Computed values

With r2SCAN+rVV10, we obtain for Mn2Te3 (space group C2/m) a states at the Fermi level per eV per atom of its element (Mn 3d) of 0.12, a states at the Fermi level per eV per atom of its element (Te 5s) of 0.006 and a states at the Fermi level per eV per atom of its element (Te 5p) of 0.40. With DFT-r2SCAN, we obtain for Ag2RhF6 (space group P21/c) a states at the Fermi level per eV per atom of its element (Ag 4d) of 0.59, a states at the Fermi level per eV per atom of its element (Rh 4d) of 1.66 and a states at the Fermi level per eV per atom of its element (F 2p) of 0.19. Calculations on Fe5Ni2 (space group I4/mmm) with DFT-r2SCAN yield a states at the Fermi level per eV per atom of its element (Fe 3d) of 0.53 and a states at the Fermi level per eV per atom of its element (Ni 3d) of 1.23. With DFT-r2SCAN, we obtain for CaYMg17 (space group R3m) a states at the Fermi level per eV per atom of its element (Ca 3d) of 0.85 and a states at the Fermi level per eV per atom of its element (Y 4d) of 1.37. With r2SCAN+rVV10, we obtain for AgBiSn2Te4 (space group P2/m) a states at the Fermi level per eV per atom of its element (Ag 4d) of 0.023, a states at the Fermi level per eV per atom of its element (Bi 6s) of 0.002, a states at the Fermi level per eV per atom of its element (Bi 6p) of 0.20, a states at the Fermi level per eV per atom of its element (Sn 5s) of 0.049, a states at the Fermi level per eV per atom of its element (Sn 5p) of 0.088 and a states at the Fermi level per eV per atom of its element (Te 5s) of 0.010. Calculations on Ba4InSn (space group C2/c) with DFT-r2SCAN yield a states at the Fermi level per eV per atom of its element (Ba 5d) of 0.33, a states at the Fermi level per eV per atom of its element (In 5s) of 0.025, a states at the Fermi level per eV per atom of its element (In 5p) of 0.60, a states at the Fermi level per eV per atom of its element (Sn 5s) of 0.016 and a states at the Fermi level per eV per atom of its element (Sn 5p) of 0.24. Calculations on Y2MnPt3Al4 (space group P-4m2) with DFT-r2SCAN yield a states at the Fermi level per eV per atom of its element (Y 4d) of 0.79, a states at the Fermi level per eV per atom of its element (Mn 3d) of 0.51, a states at the Fermi level per eV per atom of its element (Pt 5d) of 0.23 and a states at the Fermi level per eV per atom of its element (Al 3p) of 0.46. With DFT-r2SCAN, we obtain for Nb4SnGeC2 (space group P-6m2) a states at the Fermi level per eV per atom of its element (Nb 4d) of 0.75, a states at the Fermi level per eV per atom of its element (Sn 5s) of 0.050, a states at the Fermi level per eV per atom of its element (Sn 5p) of 0.22, a states at the Fermi level per eV per atom of its element (Ge 4s) of 0.033, a states at the Fermi level per eV per atom of its element (Ge 4p) of 0.29 and a states at the Fermi level per eV per atom of its element (C 2p) of 0.10. With DFT-r2SCAN, we obtain for Rh2Se3 (space group P-31c) a states at the Fermi level per eV per atom of its element (Rh 4d) of 0.32 and a states at the Fermi level per eV per atom of its element (Se 4p) of 0.22. Calculations on Sc8Ge3SiTe4 (space group R-3m) with DFT-r2SCAN yield a states at the Fermi level per eV per atom of its element (Sc 3d) of 0.17, a states at the Fermi level per eV per atom of its element (Ge 4s) of 0.00, a states at the Fermi level per eV per atom of its element (Ge 4p) of 0.11, a states at the Fermi level per eV per atom of its element (Si 3p) of 0.099, a states at the Fermi level per eV per atom of its element (Te 5s) of 0.001 and a states at the Fermi level per eV per atom of its element (Te 5p) of 0.068. With DFT-r2SCAN, we obtain for V2Co2Ir2ZnAl (space group P-4m2) a states at the Fermi level per eV per atom of its element (V 3d) of 1.46, a states at the Fermi level per eV per atom of its element (Co 3d) of 0.69, a states at the Fermi level per eV per atom of its element (Ir 5d) of 0.35, a states at the Fermi level per eV per atom of its element (Zn 3d) of 0.016 and a states at the Fermi level per eV per atom of its element (Al 3p) of 0.24. Calculations on Hf2Zn3Al (space group Pmm2) with DFT-r2SCAN yield a states at the Fermi level per eV per atom of its element (Hf 5d) of 0.89, a states at the Fermi level per eV per atom of its element (Zn 3d) of 0.017 and a states at the Fermi level per eV per atom of its element (Al 3p) of 0.14. With DFT-r2SCAN, we obtain for Mg2NiPd9 (space group P4/mmm) a states at the Fermi level per eV per atom of its element (Ni 3d) of 1.51 and a states at the Fermi level per eV per atom of its element (Pd 4d) of 0.98. Calculations on Ti5Al2Sn (space group I4/mmm) with DFT-r2SCAN yield a states at the Fermi level per eV per atom of its element (Ti 3d) of 0.93, a states at the Fermi level per eV per atom of its element (Al 3p) of 0.16, a states at the Fermi level per eV per atom of its element (Sn 5s) of 0.006 and a states at the Fermi level per eV per atom of its element (Sn 5p) of 0.20. With DFT-r2SCAN, we obtain for Sc4Ta2In3N3 (space group C2/c) a states at the Fermi level per eV per atom of its element (Sc 3d) of 0.31, a states at the Fermi level per eV per atom of its element (Ta 5d) of 0.46, a states at the Fermi level per eV per atom of its element (In 5s) of 0.028, a states at the Fermi level per eV per atom of its element (In 5p) of 0.15 and a states at the Fermi level per eV per atom of its element (N 2p) of 0.036. With DFT-r2SCAN, we obtain for Ga2Al (space group Cmmm) a states at the Fermi level per eV per atom of its element (Ga 4s) of 0.12, a states at the Fermi level per eV per atom of its element (Ga 4p) of 0.23 and a states at the Fermi level per eV per atom of its element (Al 3p) of 0.21.